{"compound": "SiC", "space_group": "Imm2", "method": "WC", "unit cell volume (8 atoms) [Å³]": 91.73, "volume per atom [Å³]": 11.47}